Simulation summary

| Crystal | Space group | Case | Method | Remark | Result |
|---|---|---|---|---|---|
| Ir7In | Fm-3m, #225 | - | vdW-DF-cx | - | lowest optical phonon at the zone centre (negative if imaginary) 79.13 cm⁻¹ |
| ordered PbHf0.5Zr0.5O3 | P1, #1 | at 3 GPa | PET-OMat-S (machine-learned potential) | - | lowest optical phonon at the zone centre (negative if imaginary) 32.64 cm⁻¹ |
| BaAlGaB2O7 | R3, #146 | - | DFT (r2SCAN) | - | lowest optical phonon at the zone centre (negative if imaginary) 10.64 cm⁻¹; mean electronic relative permittivity 2.480; long-wavelength refractive index (mean over directions) 1.575; birefringence (extraordinary less ordinary index) -0.065 |
| AgInSb | P4/nmm, #129 | - | DFT (PBEsol) | - | lowest optical phonon at the zone centre (negative if imaginary) 54.71 cm⁻¹ |
| Co2PbGe2 | P-3m1, #164 | - | DFT (PBEsol) | - | lowest optical phonon at the zone centre (negative if imaginary) 30.57 cm⁻¹ |
| AuInSe2 | R-3m | - | vdW-DF2 | - | lowest optical phonon at the zone centre (negative if imaginary) 42.27 cm⁻¹ |
| BaMg2O3 | Immm, #71 | - | DFT (r2SCAN) | - | lowest optical phonon at the zone centre (negative if imaginary) 112.0 cm⁻¹; mean lattice thermal conductivity at 300 K 10.19 W/(m K); mean lattice thermal conductivity at 300 K with a single isotope of each element 10.41 W/(m K) |
| Pt5Ni | P4/mmm | - | EAM (force field) | - | lowest optical phonon at the zone centre (negative if imaginary) 54.31 cm⁻¹ |
| InGa2Al3As4Sb2 | Cm, #8 | -1.5% strain applied along the [100] axis | PET-OMAD-S (machine-learned potential) | - | lowest optical phonon at the zone centre (negative if imaginary) 37.83 cm⁻¹ |
| Pt3In2Cu | P-3m1, #164 | - | PET-OMAD-S (machine-learned potential) | - | lowest optical phonon at the zone centre (negative if imaginary) 47.50 cm⁻¹ |
| YSi2 (yttrium disilicide) | I4/mmm, #139 | - | DFT (r2SCAN) | - | lowest optical phonon at the zone centre (negative if imaginary) 182.8 cm⁻¹ |
| CaCu2SiTe4 | I-42m | - | hybrid DFT (HSE06) | - | lowest optical phonon at the zone centre (negative if imaginary) 29.91 cm⁻¹ |
| HfTeH2 | Pmn2_1, #31 | - | DFT (PBEsol) | - | lowest optical phonon at the zone centre (negative if imaginary) 83.16 cm⁻¹ |
| In5NP2As2 | R3m, #160 | at 4 GPa | PET-MAD-S 1.6+D3(BJ) (machine-learned potential) | - | lowest optical phonon at the zone centre (negative if imaginary) 28.04 cm⁻¹ |
| InGa5Sb3As3 | P3m1, #156 | - | DFT (PBEsol) | - | lowest optical phonon at the zone centre (negative if imaginary) 28.69 cm⁻¹; mean lattice thermal conductivity at 300 K 12.91 W/(m K); lattice thermal conductivity across the c axis at 300 K 14.62 W/(m K); mean lattice thermal conductivity at 300 K with a single isotope of each element 13.08 W/(m K) |
| Ta5V | P4/mmm, #123 | +1.5% strain applied along the [110] axis | hybrid DFT (HSE06) | - | lowest optical phonon at the zone centre (negative if imaginary) 45.37 cm⁻¹ |
| CS2 (carbon bisulfide) | P4_2/mnm, #136 | (001) plane strained biaxially by +2.25% | PET-OMAD-S+D3(BJ) (machine-learned potential) | doubtful: it relaxed to a cell whose proportions differ from the given one's by over 8% | lowest optical phonon at the zone centre (negative if imaginary) 33.64 cm⁻¹ |
| ordered ZnS0.25Se0.75 | P3m1, #156 | at 1.5 GPa | DFT (r2SCAN) | - | lowest optical phonon at the zone centre (negative if imaginary) 44.03 cm⁻¹ |
| BaCrNiAs2 | I-4m2, #119 | - | SevenNet-l3i5 (machine-learned potential) | - | lowest optical phonon at the zone centre (negative if imaginary) 64.54 cm⁻¹ |
| TaMo6 | Fmmm, #69 | - | DFT (PBEsol) | - | lowest optical phonon at the zone centre (negative if imaginary) 60.27 cm⁻¹ |
| Mg2AgGaTe4 | I-42m | +4.5% uniaxial strain along [001] | hybrid DFT (HSE06) | - | lowest optical phonon at the zone centre (negative if imaginary) 43.35 cm⁻¹ |
| Hf2PdGa | Fm-3m, #225 | - | DFT (PBEsol) | - | lowest optical phonon at the zone centre (negative if imaginary) -30.02 cm⁻¹ |
| tetragonal platinous sulfide | - | (100) plane strained biaxially by -4.5% | PET-MAD-S 1.6 (machine-learned potential) | - | lowest optical phonon at the zone centre (negative if imaginary) 101.8 cm⁻¹ |
| Al5N2As2Sb | R3m | - | DFT (PBEsol) | - | lowest optical phonon at the zone centre (negative if imaginary) 32.93 cm⁻¹ |